Computed values

Ca5Sb2Te2 (space group Cmce, #64) | HSE06 | calculated least direct gap 1.32 eV | calculated band gap with spin-orbit coupling 1.13 eV | density 4.08 g/cm³ | energy above competing phases 27 meV/atom
silver tantalate (space group R-3c, #167), oxygen vacancy, chemical potentials set by the host's decomposition products | r2SCAN with HSE06 band edges (remark: further charges may be stable) | formation energy with Fermi level in mid gap 2.40 eV
RaF2 (space group Fm-3m) | harmonic phonons in HSE06 (as a correction to r2SCAN's) | mean phonon frequency by HSE06 159 cm⁻¹ | zero-point energy by HSE06 29.5 meV per atom | lowest frequency by HSE06 among the waves that double the primitive cell (negative if imaginary) 50.6 cm⁻¹ | top of the phonon spectrum by HSE06 306 cm⁻¹
Na2SrMg(PO4)2 (space group C2/c, #15), 300 K | r2SCAN | median speed (heat carriers) 2.7 km/s
Au4In3 (space group I4/mmm) | r2SCAN | unscreened plasma energy of free electrons 6.06 eV | least unscreened plasma energy over polarisations 5.06 eV | lowest plasmon 9.78 eV | plasmonic quality −ε1/ε2 at 633 nm 0.86 | sunlight absorbed by an opaque piece 23 % | daylight through a 10 nm film 18 %
BaIrInSn (space group R3m, #160) | r2SCAN | absorption of a small sphere in water (400 to 700 nm) 26 μm²/μm³ | absorption of a small sphere in water (700 to 1350 nm) 7.0 μm²/μm³
gadolinium sesquichloride (space group C2/m, #12), 600 K | r2SCAN+rVV10 | frequency below which heat is carried (50%) 41 cm-1 | frequency below which heat is carried (90%) 90 cm-1
CaLaNi2Ge4 (space group Amm2, #38) | r2SCAN | plasma frequency 4.43 eV | rms Fermi velocity 5.96 ×10⁵ m/s | resistivity times mean free path 15.3 ×10⁻¹⁶ Ω m² | lowest plasma frequency 3.21 eV | highest plasma frequency 5.13 eV | resistivity times mean free path along best axis 11.2 ×10⁻¹⁶ Ω m²
MgHg2Cd2Se5 (space group I-4m2, #119), CB electrons | HSE06 + spin-orbit coupling | highest power factor over relaxation time (300 K) 1.2 ×10¹⁰ W/(m K² s) | highest power factor over relaxation time (600 K) 3.2 ×10¹⁰ W/(m K² s) | highest power factor over relaxation time (900 K) 5.7 ×10¹⁰ W/(m K² s)
Y2RhTe (space group R3m, #160) | r2SCAN+rVV10 | absorption of a small sphere in water (400 to 700 nm) 13 μm²/μm³ | absorption of a small sphere in water (700 to 1350 nm) 5.1 μm²/μm³
MoRe3B4 (space group P-3m1, #164) | r2SCAN | volume 10.6 Å³/atom
Au2ZnAl (space group P4mm, #99) | r2SCAN | net magnetic moment 0.00 μB/atom
NbCoB (space group Pmmn, #59) | r2SCAN | density 8.21 g/cm³ | energy above competing phases 19 meV/atom | cohesive energy 6.33 eV/atom | states at Fermi level 0.31 per eV per atom
BaGd2S4 (space group Pnma, #62), 300 K | r2SCAN+rVV10 | frequency below which heat is carried (50%) 43 cm-1 | frequency below which heat is carried (90%) 101 cm-1
TiVGe (space group I4/mmm, #139), uniaxial strain ∥ [100]: +1%, transverse dimensions constant | r2SCAN | mean distance to the nearest neighbour 2.590 Å | shortest distance from Ge to its first shell of neighbours 2.603 Å | longest distance from Ge to its first shell of neighbours 2.641 Å
ScZrSe2 (space group Imm2, #44) | r2SCAN | elastic constant (C11) 202 GPa | elastic constant (C12) 66.4 GPa | elastic constant (C13) 58.2 GPa | elastic constant (C22) 190 GPa | elastic constant (C23) 64.2 GPa | elastic constant (C33) 170 GPa